First-principles data

tetragonal IrIn₂SnBr in P4/mmm, #123
functional: r2SCAN+rVV10
cell volume: 134.9 Å³
number of formula units Z: 1

monoclinic CuGaSSe in Cc, #9
functional: PET-OMat-S+D3(BJ) (machine-learned potential)
cell volume: 319.4 Å³
number of atoms in the cell: 16

triclinic SnAu₂F₈ in P-1, #2
functional: rVV10
cell volume: 165.5 Å³
number of formula units Z: 1

tetragonal Li₃Ni₂In₃ in I-42d, #122
functional: DFT (r2SCAN)
cell volume (Z = 4): 494.7 Å³

tetragonal BaC₄O₄ in P4/mcc, #124
functional: DFT (r2SCAN)
cell volume: 269.1 Å³
number of atoms in the cell: 18
volume per atom: 14.95 Å³

orthorhombic Na₅BaHg₂ in Immm, #71
functional: DFT (r2SCAN)
cell volume (16 atoms): 541.4 Å³

rock-salt ZrN in Fm-3m
functional: AM05
cell volume: 94.18 Å³
number of atoms in the cell: 8
volume per atom: 11.77 Å³

CuGa2Te4 in C2
functional: r2SCAN+rVV10
cell volume: 399.9 Å³
number of formula units Z: 2
volume per atom: 28.57 Å³

orthorhombic AlSc₂N₃ in Immm, #71
functional: PET-OMat-S (machine-learned potential)
cell volume (12 atoms): 127.2 Å³

cubic La₃Ag₃Bi₄ in I-43d, #220
functional: r2SCAN+rVV10
cell volume: 1109 Å³
number of formula units Z: 4

TlV4O8 in Cm
functional: r2SCAN+U
cell volume: 296.4 Å³
number of formula units Z: 2

trigonal Cr₂Ga₂Se₅ in P-3m1, #164
functional: BEEF-vdW
cell volume (9 atoms): 218.5 Å³
volume per atom: 24.28 Å³

trigonal MgZn₂Te₃ in P-3m1, #164
functional: DFT-PBEsol
cell volume: 284.8 Å³
number of formula units Z: 2

Ta5W4Pd in P4/mmm
functional: PET-MAD-S 1.6 (machine-learned potential)
cell volume: 168.0 Å³
number of atoms in the cell: 10

B19 MoIr
functional: DFT (LDA)
cell volume (Z = 2): 57.55 Å³

cubic In₄As₃P in P-43m, #215
functional: GFN1-xTB (tight binding)
cell volume: 221.4 Å³
number of formula units Z: 1

cubic Ca₆SiGeO₂ in Fm-3m, #225
functional: hybrid DFT (HSE06)
cell volume (40 atoms): 835.6 Å³

orthorhombic Cs₂Sb₃ in Fmmm, #69
functional: HSEsol
cell volume (40 atoms): 1895 Å³

monoclinic Cs₂CeIBr₅ in Cm, #8
functional: DFT-PBEsol
cell volume (18 atoms): 686.2 Å³
volume per atom: 38.12 Å³

monoclinic MgZnPb₄Sn₄Te₁₀ in Pm, #6
functional: DFT-PBEsol
cell volume: 619.9 Å³
number of atoms in the cell: 20

CsHfF3 in Pm-3m
functional: DFT-PBEsol
cell volume (5 atoms): 84.19 Å³

monoclinic Zn₄Sn₂SiGeN₈ in Pm, #6
functional: DFT (r2SCAN)
cell volume: 193.0 Å³
number of formula units Z: 1
volume per atom: 12.06 Å³

tetragonal ZnSb₂ in P4₁2₁2, #92
functional: hybrid DFT (HSE06)
cell volume (Z = 8): 756.2 Å³

trigonal Pd₂PtAl₆ in P3m1, #156
functional: DFT (r2SCAN)
cell volume (Z = 1): 153.3 Å³
volume per atom: 17.03 Å³

monoclinic NaTaSeF₄ in Pm, #6
functional: r2SCAN+rVV10
cell volume: 246.4 Å³
number of formula units Z: 2
volume per atom: 17.60 Å³

tetragonal Ga₂Se₂Te in I4₁md, #109
functional: DFT (r2SCAN)
cell volume (Z = 4): 583.4 Å³

monoclinic K₃Pu(BO₃)₂ in C2/m, #12
functional: DFT (r2SCAN)
cell volume (24 atoms): 367.4 Å³

rhombohedral LiLuSiCO₆ in R3, #146
functional: SevenNet-0 (machine-learned potential)
cell volume (hexagonal axes): 364.9 Å³
number of formula units Z: 3

cubic NiMo₂ in Fm-3m, #225
functional: DFT-PBEsol
cell volume: 183.9 Å³
number of formula units Z: 4
volume per atom: 15.32 Å³

tetragonal Li₂TlNO₄ in I-42m, #121
functional: DFT (r2SCAN)
cell volume: 183.2 Å³
number of atoms in the cell: 16

wurtzite HgTe in P63mc
functional: SevenNet-0 (machine-learned potential)
cell volume: 148.1 Å³
number of formula units Z: 2

SnSi3O8 in Fmm2
functional: WC
cell volume: 969.5 Å³
number of formula units Z: 4
volume per atom: 20.20 Å³